- rock-salt GaP in Fm-3m: DFT-PBE conventional cell volume 139.9 Å³, number of atoms in the cell 8, volume per atom 17.48 Å³